Formula, Symmetry, System, Method, Result
Hf1 Mo1 Si1, #156, -, DFT (PBEsol), lowest zone-center optical phonon frequency (negative if imaginary) 127.7 cm⁻¹; ρph(300 K) in the ab plane 34.99 uOhm cm; e-ph resistivity at 300 K (I ∥ c) 65.36 uOhm cm; electron-phonon coupling strength λ 0.686; electron mean free path (EMFP) at 300 K 4.048 nm
As1 B1 Ga1 N1, #187, -, PET-OMAD-S+D3(BJ) (machine-learned potential), lowest zone-center optical phonon frequency (negative if imaginary) -116.0 cm⁻¹
ZB indium(III) phosphide, -, +1% uniaxial strain along [111], DFT (PBEsol), lowest zone-center optical phonon frequency (negative if imaginary) 292.4 cm⁻¹
Ge6 Ta2 W1, #21, -, PET-MAD-S 1.6 (machine-learned potential), lowest zone-center optical phonon frequency (negative if imaginary) 105.2 cm⁻¹
hcp zinc, #194, -, DFT (PBEsol), lowest zone-center optical phonon frequency (negative if imaginary) 73.04 cm⁻¹
As1 Ba1 Li1, #187, at 1.5 GPa, DFT (PBEsol), "lowest zone-center optical phonon frequency (negative if imaginary) 86.56 cm⁻¹; mean phonon thermal conductivity κph at a temperature of 300 K 4.355 W/m-K; κL (⊥ c, 300 K) 4.272 W/m-K; lattice thermal conductivity in the c direction at 300 K 4.522 W/m-K; isotropic average of the lattice thermal conductivity tensor at 300 K in the absence of isotopic disorder 4.392 W/m-K"
K1 Sc1 Te2, #166, -, LAK, lowest zone-center optical phonon frequency (negative if imaginary) 91.06 cm⁻¹
molybdenum phosphide, #187, -0.5% uniaxial strain along [11-20], DFT (PBEsol), lowest zone-center optical phonon frequency (negative if imaginary) 412.1 cm⁻¹; electron-phonon coupling strength λ 0.266; electron mean free path (EMFP) at 300 K 11.30 nm
Al1 C1 Mo1 Nb1, #187, -, DFT (r2SCAN), lowest zone-center optical phonon frequency (negative if imaginary) 82.27 cm⁻¹
dicalcium nitride, #166, +1.5% biaxial strain in the (0001) plane, DFT (PBEsol), lowest zone-center optical phonon frequency (negative if imaginary) 166.2 cm⁻¹
Ir1 Ru1 Si2, #123, -, PET-OMat-S (machine-learned potential), lowest zone-center optical phonon frequency (negative if imaginary) 93.85 cm⁻¹
KTaO3, Pm-3m, +1.5% biaxial strain in the (001) plane, DFT (PBEsol), lowest zone-center optical phonon frequency (negative if imaginary) -136.7 cm⁻¹